We ran r²SCAN+rVV10 on orthorhombic EuAg2SnSe4 in I222 and found that its average QTAIM charge of Ag is 0.29 e, its average QTAIM charge of Eu is 1.53 e, its average QTAIM charge of Sn is 1.26 e and its average QTAIM charge of Se is -0.84 e. We ran r²SCAN on orthorhombic La4AlSi3 in Pmm2 and found that its average QTAIM charge of La is 1.20 e, its average QTAIM charge of Al is -0.19 e and its average QTAIM charge of Si is -1.53 e. When Ba8RhPd2Ag in P2/m is calculated with r²SCAN, the average QTAIM charge of Ba is 0.88 e, the average QTAIM charge of Rh is -2.02 e, the average QTAIM charge of Pd is -1.75 e and the average QTAIM charge of Ag is -1.52 e. When hexagonal Zr3CoGa5 in P-62m is calculated with r²SCAN, the average QTAIM charge of Zr is 1.42 e, the average QTAIM charge of Co is -0.92 e and the average QTAIM charge of Ga is -0.67 e.